Calculated properties

r²SCAN + SOC gives Tl2AtBr in R-3m a r2SCAN+SOC band gap of 1.39 eV. vdW-DF-C09 gives monoclinic hafnium platinum sulfide HfPt2S6 in C2/m, #12 (remark: doubtful: it includes the strain energy of another functional's geometry) a formation energy from the elements of -0.96 eV atom⁻¹. WC gives tetragonal copper niobium antimonide CuNb2Sb3 in P-4m2, #115 an electronic DOS in a window of about ±0.2 eV centered on the Fermi energy of 0.594 states/eV per atom. r²SCAN with HSE06 band edges gives O on P's site in Au3SnP7 in P21/m (site 4f at 0.28 0.09 0.2, in the growth that favours it most) a formation energy in the +1 charge state with the Fermi level at the valence band maximum of 2.13 eV and a formation energy in the -1 charge state with the Fermi level at the valence band maximum of 2.65 eV. PBEsol gives hexagonal magnesium indium boride Mg2InB2 in P-6m2, #187 a bulk resistivity at room temperature of 8.9 μΩ-cm. r2SCAN predicts that monoclinic intermetallic Ni4Pd5Pt2 in C2/m, #12 has a formation energy from the elements of -0.02 eV atom⁻¹. r²SCAN+rVV10 gives rhombohedral iron aluminum antimonide Fe2AlSb in R-3m, #166 (remark: the magnetic order is undecided) a total magnetic moment per atom of 1.21 μB per atom. PBEsol gives As-site Si in orthorhombic AlB2PAs2 in Imm2, #44 (1-in-18 replacement) a ΔE_sub of 0.80 eV. r2SCAN predicts that triclinic actinium bismuth iridium oxide Ac2BiIrO8 in P-1, #2 (at T = 300 K) has a frequency at 50% cumulative lattice thermal conductivity for 100 nm grains of 59 cm-1 and a frequency at 90% cumulative lattice thermal conductivity for 100 nm grains of 195 cm-1. r2SCAN predicts that orthorhombic barium gallium silicide Ba2GaSi in Amm2, #38 has a shortest Ga–Si bond length of 2.59 angstrom, a shortest Ba–Si bond length of 3.45 angstrom and a shortest Ba–Ga bond length of 3.46 angstrom. r²SCAN with HSE06 band edges gives N-site C in monoclinic indium aluminum nitride InAl7N8 in Cm, #8 (Wyckoff position 2a at (0.28, 0, 0.67), chemical potentials set by the host's decomposition phases) a formation energy in the +3 charge state with the Fermi level at the valence band maximum of 3.60 eV, a formation energy in the +2 charge state with the Fermi level at the valence band maximum of 4.13 eV, a formation energy in the +1 charge state with the Fermi level at the valence band maximum of 3.85 eV, a formation energy in the 0 charge state with the Fermi level at the valence band maximum of 4.44 eV and a formation energy in the -1 charge state with the Fermi level at the valence band maximum of 6.21 eV. r2SCAN predicts that trigonal intermetallic Ag5In3 in P3m1, #156 has an a-axis lattice constant of 3.110 angstrom and a c lattice constant of 19.14 angstrom. r2SCAN gives orthorhombic manganese arsenide Mn5As4 in Cmc21, #36 an atomic volume of 17.3 A^3/atom. r²SCAN+rVV10 with HSE06 band edges gives a S-on-Ge antisite defect in monoclinic Rb2GeS3 in C2/m, #12 a full width at half maximum of the emission band at 300 K for hole capture at charge -1 of 0.56 eV. r2SCAN gives MgGa2S4 in P-42m an energy above hull (E_hull) of 23 meV/atom, an E_coh per atom of 3.80 eV atom⁻¹ and a theoretical density of 3.15 g/cm^3. r²SCAN+U gives orthorhombic bismuth copper oxide BiCuO2 in Pbca, #61 a theoretical density of 6.97 g/cm^3 and an energy above the convex hull of competing phases of 94 meV/atom.